Calculated properties

PBE0 run on AlN, complex formed by N-site O and Al-site Ge finished: binding energy ((Ge_Al–O_N)•• formed from Ge_Al• + O_N•, positive if bound) = -1.12 eV, binding energy ((Ge_Al–O_N)× formed from Ge_Al′ + O_N•, positive if bound) = 2.29 eV, binding energy ((Ge_Al–O_N)′′ formed from Ge_Al′ + O_N′, positive if bound) = 1.85 eV
DFT-r2SCAN run on HfZrO4 (space group Pc), complex formed by interstitial H and a Hf monovacancy, an ordered alloy (remark: v_Hf–H_i(-5) may not be converged; v_Hf can rearrange into a lower defect) finished: binding energy ((V_Hf–H_i)′′′′′ formed from V_Hf′′′′ + H_i′, positive if bound) = 0.18 eV
PBE0 run on baddeleyite-type HfO2, complex formed by interstitial Li and Hf-site In finished: binding energy ((In_Hf–Li_i)• formed from In_Hf× + Li_i•, positive if bound) = 0.25 eV, binding energy ((In_Hf–Li_i)× formed from In_Hf′ + Li_i•, positive if bound) = 0.52 eV
DFT-HSE06 run on InGaZnO4 (space group P2/m), complex formed by Ga-site Si and Zn-site Al, an ordered alloy finished: binding energy ((Al_Zn–Si_Ga)•• formed from Al_Zn• + Si_Ga•, positive if bound) = -0.24 eV
DFT-HSE06 run on β-Ga2O3, complex formed by Ga-site Fe and Ga-site Ca finished: binding energy ((Ca_Ga–Fe_Ga)• formed from Ca_Ga× + Fe_Ga•, positive if bound) = 0.57 eV, binding energy ((Ca_Ga–Fe_Ga)× formed from Ca_Ga× + Fe_Ga×, positive if bound) = 0.60 eV, binding energy ((Ca_Ga–Fe_Ga)′ formed from Ca_Ga′ + Fe_Ga×, positive if bound) = 0.07 eV
PBE0 run on rutile SnO2, complex formed by Sn-site Ta and O-site N (remark: N_O–Ta_Sn(+6) may not be converged; the host may rearrange around N_O–Ta_Sn(+6); N_O(+5) can rearrange into a lower defect; N_O(+5) may not be converged; the host may rearrange around N_O(+5)) finished: binding energy ((N_O–Ta_Sn)•••••• formed from N_O••••• + Ta_Sn•, positive if bound) = -0.51 eV
DFT-r2SCAN run on GaAs, complex formed by Ga-site Mg and Ga-site B finished: binding energy ((B_Ga–Mg_Ga)′ formed from B_Ga× + Mg_Ga′, positive if bound) = 0.06 eV
DFT-r2SCAN run on hexagonal BN, complex formed by B-site Al and B-site Al (remark: Al_B–Al_B(0) has rearranged away from the named sites) finished: binding energy ((Al_B–Al_B)× formed from Al_B× + Al_B×, positive if bound) = 0.47 eV
DFT-r2SCAN run on 2H-WS2, complex formed by a W monovacancy and W-site Nb (remark: Nb_W–v_W(-3) may not be converged) finished: binding energy ((Nb_W–V_W)′′′ formed from Nb_W′ + V_W′′, positive if bound) = -0.65 eV
DFT-HSE06 run on sapphire (Al2O3), complex formed by an Al monovacancy and Al-site Mg (remark: Mg_Al–v_Al(+1) can rearrange into a lower defect; the host may rearrange around Mg_Al–v_Al(+1); Mg_Al–v_Al can rearrange into a lower defect; v_Al(+2) can rearrange into a lower defect; the host may rearrange around v_Al(+2); v_Al can rearrange into a lower defect) finished: binding energy ((Mg_Al–V_Al)• formed from Mg_Al′ + V_Al••, positive if bound) = 1.02 eV
DFT-HSE06 run on InP, complex formed by In-site Si and P-site N finished: binding energy ((N_P–Si_In)• formed from N_P× + Si_In•, positive if bound) = -0.02 eV
DFT-r2SCAN run on baddeleyite (ZrO2), complex formed by Zr-site Ta and Zr-site Si finished: binding energy ((Si_Zr–Ta_Zr)•• formed from Si_Zr• + Ta_Zr•, positive if bound) = 0.19 eV, binding energy ((Si_Zr–Ta_Zr)• formed from Si_Zr× + Ta_Zr•, positive if bound) = 0.37 eV, binding energy ((Si_Zr–Ta_Zr)′ formed from Si_Zr′ + Ta_Zr×, positive if bound) = 0.20 eV
DFT-HSE06 run on GaSb, antimony–gallium divacancy (remark: v_Sb(-1) can rearrange into a lower defect; v_Sb can rearrange into a lower defect) finished: binding energy (n-type limit, EF = Ec, positive if bound) = 0.88 eV
PBE0 run on CaF2 (space group Fm-3m), La on Ca's site next to a vacancy of Ca finished: binding energy ((La_Ca–V_Ca)× formed from La_Ca• + V_Ca′, positive if bound) = 0.80 eV, binding energy ((La_Ca–V_Ca)′ formed from La_Ca• + V_Ca′′, positive if bound) = 1.17 eV
DFT-HSE06 run on diamond (C), complex formed by substitutional Mg and substitutional Al finished: binding energy ((Al_C–Mg_C)• formed from Al_C× + Mg_C•, positive if bound) = 3.92 eV, binding energy ((Al_C–Mg_C)× formed from Al_C′ + Mg_C•, positive if bound) = 3.97 eV, binding energy ((Al_C–Mg_C)′ formed from Al_C′ + Mg_C×, positive if bound) = 3.81 eV
PBE0 run on α-quartz GeO2 (space group P3121), N on O's site next to Si on Ge's site finished: binding energy ((N_O–Si_Ge)• formed from N_O• + Si_Ge×, positive if bound) = -0.13 eV, binding energy ((N_O–Si_Ge)× formed from N_O× + Si_Ge×, positive if bound) = -0.29 eV, binding energy ((N_O–Si_Ge)′ formed from N_O′ + Si_Ge×, positive if bound) = -0.41 eV
DFT-HSE06 run on GaP, complex formed by interstitial H and Ga-site Zn finished: binding energy (p-type limit, EF = Ev, positive if bound) = 0.92 eV, binding energy (EF = Ev + Eg/2, positive if bound) = 0.92 eV, binding energy (n-type limit, EF = Ec, positive if bound) = -0.41 eV, binding energy (neutral pair from neutral constituents, positive if bound) = 2.55 eV
DFT-r2SCAN run on zinc-blende SiGe (space group F-43m), complex formed by Ge-site Sn and Ge-site Sn, an ordered alloy (remark: Sn_Ge–Sn_Ge(0) can rearrange into a lower defect; Sn_Ge(0) can rearrange into a lower defect) finished: binding energy ((Sn_Ge–Sn_Ge)× formed from Sn_Ge× + Sn_Ge×, positive if bound) = -0.02 eV
DFT-HSE06 run on A-type La2O3, complex formed by O-site N and La-site Hf (remark: Hf_La–N_O(+5) may not be converged; N_O(+4) may not be converged) finished: binding energy ((Hf_La–N_O)••••• formed from Hf_La• + N_O••••, positive if bound) = 0.42 eV
DFT-HSE06 run on ZnO, complex formed by O-site F and O-site Cl finished: binding energy ((Cl_O–F_O)•• formed from Cl_O• + F_O•, positive if bound) = -0.45 eV
DFT-r2SCAN run on GaN, complex formed by Ga-site Sn and Ga-site In finished: binding energy ((In_Ga–Sn_Ga)• formed from In_Ga× + Sn_Ga•, positive if bound) = -0.03 eV
DFT-HSE06 run on MgO, complex formed by Mg-site Na and Mg-site B finished: binding energy ((B_Mg–Na_Mg)• formed from B_Mg• + Na_Mg×, positive if bound) = 0.87 eV, binding energy ((B_Mg–Na_Mg)× formed from B_Mg• + Na_Mg′, positive if bound) = 0.83 eV, binding energy ((B_Mg–Na_Mg)′ formed from B_Mg× + Na_Mg′, positive if bound) = 0.17 eV, binding energy ((B_Mg–Na_Mg)′′ formed from B_Mg′ + Na_Mg′, positive if bound) = -0.04 eV
DFT-r2SCAN run on zinc-blende ZnS, complex formed by interstitial H and S-site Cl (remark: Cl_S–H_i(+2) is lower with its parts further apart) finished: binding energy ((Cl_S–H_i)•• formed from Cl_S• + H_i•, positive if bound) = -0.46 eV
DFT-HSE06 run on Ge, complex formed by substitutional N and substitutional C finished: binding energy (p-type limit, EF = Ev, positive if bound) = 0.12 eV, binding energy (EF = Ev + Eg/2, positive if bound) = 0.44 eV, binding energy (n-type limit, EF = Ec, positive if bound) = 0.82 eV, binding energy (neutral pair from neutral constituents, positive if bound) = 0.42 eV